Task: estimate the DFT-r2SCAN result for TlY3O6 [R-3].
Answer: volume of the conventional unit cell (hexagonal axes) 898.8 Å³ and number of formula units Z 6

Q: What does r2SCAN+rVV10 give for HgZn$_{4}$SSe$_{4}$ [I$\bar{4}$m2]?
A: The conventional cell volume is 459.0 Å³ and the number of formula units Z is 2.

Task: estimate the r2SCAN+SOC result for Hf2PtPd [Amm2].
Answer: unit cell volume 148.1 Å³, number of formula units Z 2 and volume per atom 18.51 Å³

Q: What does DFT-r2SCAN give for Li$_{4}$Hg$_{3}$Sn [Im$\bar{3}$m]?
A: The conventional cell volume is 293.6 Å³ and the number of formula units Z is 2.

Q: What does DFT-r2SCAN give for TiIrGe [P$\bar{6}$2c]?
A: The volume of the unit cell is 278.1 Å³, the number of atoms in the cell is 18 and the volume per atom is 15.45 Å³.

Q: What does DFT-r2SCAN give for InVO$_{4}$ [P$\bar{1}$]?
A: The volume of the conventional unit cell (12 atoms) is 136.1 Å³ and the volume per atom is 11.34 Å³.

Q: What does Stillinger-Weber (force field) give for Hg2SeTe [I212121]?
A: The unit cell volume (32 atoms) is 986.3 Å³.

Task: estimate the DFT-r2SCAN result for Li$_{2}$PdSn$_{2}$ [I4$_{1}$/amd].
Answer: unit-cell volume (Z = 4) 392.4 Å³

Q: What does RPBE give for Sr$_{2}$Si$_{5}$N$_{8}$ [Pmn2$_{1}$]?
A: The conventional cell volume is 379.8 Å³ and the number of atoms in the cell is 30.

Q: What does DFT-PBEsol give for Ca$_{3}$Mg$_{3}$In$_{2}$Ga [P$\bar{6}$2m]?
A: The cell volume V is 230.6 Å³ and the number of formula units Z is 1.

Task: estimate the HSE12s result for Sr2IrCdIn [Cm].
Answer: cell volume V 583.7 Å³ and number of formula units Z 4

Q: What does DFT-HSE06 give for Sc$_{4}$N$_{3}$ [Pm$\bar{3}$m]?
A: The unit cell volume (Z = 1) is 90.61 Å³ and the volume per atom is 12.94 Å³.

Task: estimate the DFT-PBEsol result for Sr$_{2}$MgSO$_{6}$ [Fm$\bar{3}$m].
Answer: volume of the unit cell (40 atoms) 423.8 Å³

Q: What does DFT-PBEsol give for Mn$_{2}$Rh$_{3}$As [P$\bar{3}$m1]?
A: The unit cell volume (6 atoms) is 82.05 Å³ and the volume per atom is 13.68 Å³.

Q: What does MACE-MPA-0 (machine-learned potential) give for Ca2In [P-62m]?
A: The cell volume V (Z = 3) is 300.8 Å³ and the volume per atom is 33.42 Å³.

Task: estimate the DFT-PBEsol result for PbSnZnTe$_{3}$ [I4mm].
Answer: conventional cell volume 352.4 Å³ and number of formula units Z 2

Task: estimate the r2SCAN+D4 result for ZrAsSe [Immm].
Answer: cell volume V (Z = 4) 245.5 Å³ and volume per atom 20.46 Å³

Q: What does PET-OMat-S (machine-learned potential) give for ScAgZnSn [Pmmm]?
A: The unit cell volume (4 atoms) is 78.52 Å³ and the volume per atom is 19.63 Å³.

Q: What does DFT-r2SCAN give for Sr$_{2}$PtGa$_{3}$ [P6$_{3}$/mmc]?
A: The unit cell volume is 258.5 Å³ and the number of atoms in the cell is 12.

Task: estimate the DFT-PBEsol result for Sc$_{6}$Si$_{2}$GeSe$_{3}$ [C2/m].
Answer: unit-cell volume 476.7 Å³ and number of atoms in the cell 24

Task: estimate the DFT (LDA) result for CaRu2P2 [Fmmm].
Answer: cell volume (20 atoms) 308.1 Å³ and volume per atom 15.40 Å³

Task: estimate the r2SCAN+rVV10 result for SrF$_{2}$ [P$\bar{6}$2m].
Answer: unit cell volume 129.0 Å³, number of formula units Z 3 and volume per atom 14.33 Å³

Q: What does TM give for ScInSnAl [Pmmm]?
A: The unit-cell volume is 82.93 Å³ and the number of formula units Z is 1.

Task: estimate the DFT-PBEsol result for Pd$_{6}$AlCd [P4/mmm].
Answer: unit-cell volume (Z = 1) 119.2 Å³ and volume per atom 14.90 Å³

Q: What does r2SCAN+U give for Cu2MgMn3O8 [R-3m]?
A: The volume of the unit cell (hexagonal axes) is 428.0 Å³, the number of formula units Z is 3 and the volume per atom is 10.19 Å³.

Task: estimate the PET-MAD-S 1.6 (machine-learned potential) result for K$_{5}$Br$_{4}$I [C2/m].
Answer: volume of the unit cell 754.0 Å³, number of formula units Z 2 and volume per atom 37.70 Å³

Q: What does PET-OMat-S (machine-learned potential) give for GeSb$_{2}$Se$_{4}$ [I$\bar{4}$m2]?
A: The volume of the conventional unit cell is 375.2 Å³ and the number of atoms in the cell is 14.

Task: estimate the PBE+U result for AgMnRhF6 [P42nm].
Answer: conventional cell volume (Z = 2) 260.8 Å³

Task: estimate the MACE-MPA-0 (machine-learned potential) result for Ti$_{2}$FePdSb$_{2}$ [I$\bar{4}$2d].
Answer: cell volume V 430.4 Å³ and number of formula units Z 4

Task: estimate the r2SCAN+D4 result for AgLaO$_{2}$ [P6$_{3}$/mmc].
Answer: volume of the unit cell 126.7 Å³, number of formula units Z 2 and volume per atom 15.84 Å³

Q: What does DFT-PBEsol give for AlGa3NbZr [#160]?
A: The cell volume (hexagonal axes, Z = 3) is 287.0 Å³.

Task: estimate the DFT-r2SCAN result for TiVN$_{2}$ [P6$_{3}$/mmc].
Answer: cell volume 147.5 Å³ and number of atoms in the cell 16